Computed values

formula; symmetry; functional; remark; result
tetragonal Cu2ZnTiSe4; I-42m; DFT (r2SCAN); -; "unit-cell volume (Z = 2) 351.2 Å³; volume per atom 21.95 Å³"
rhombohedral Au3InCl6; R-3; HSEsol; -; "unit-cell volume (hexagonal axes, 30 atoms) 755.1 Å³; volume per atom 25.17 Å³"
cubic AuZn2; Fm-3m; DFT (PBE); -; "unit-cell volume 228.3 Å³; number of atoms in the cell 12"
Ga3Sn2; R-3m; DFT (PBEsol); -; unit-cell volume (hexagonal axes, 15 atoms) 331.3 Å³
rhombohedral Cd6HgTe7; R3m; SOGGA11; -; unit-cell volume (hexagonal axes, 42 atoms) 1623 Å³
monoclinic Li2ZnSnSeTe3; Cm; HISS; -; "unit-cell volume 464.6 Å³; number of formula units Z 2"
rhombohedral PrTbTe2; R-3m; r2SCAN+rVV10; -; "unit-cell volume (hexagonal axes) 367.9 Å³; number of formula units Z 3; volume per atom 30.66 Å³"
tetragonal Ba2La2InGa3Al4; I4mm; DFT (PBEsol); -; "unit-cell volume 625.6 Å³; number of formula units Z 2; volume per atom 26.06 Å³"
TaO(PO4); P4/n; r2SCAN+rVV10; -; unit-cell volume (Z = 2) 162.8 Å³
cubic Rb2AlCrF6; Fm-3m; r2SCAN+U; -; "unit-cell volume 594.0 Å³; number of formula units Z 4"
monoclinic AcRuSn2; P2_1/m; DFT (r2SCAN); -; "unit-cell volume 212.6 Å³; number of formula units Z 2"
rhombohedral V3Fe5; R32; DFT (PBEsol); doubtful; "unit-cell volume (hexagonal axes) 270.5 Å³; number of atoms in the cell 24; volume per atom 11.27 Å³"
orthorhombic Cs2PbGe; Ibca; DFT (r2SCAN); -; unit-cell volume (64 atoms) 2815 Å³
triclinic Mg6SO3Se2; P1; DFT (r2SCAN); -; "unit-cell volume (12 atoms) 207.6 Å³; volume per atom 17.30 Å³"
monoclinic ThP2N4; C2; DFT (r2SCAN); -; "unit-cell volume 342.2 Å³; number of atoms in the cell 28"
rhombohedral In2Ge3S3Te3; R3m; rVV10; -; "unit-cell volume (hexagonal axes) 876.1 Å³; number of formula units Z 3"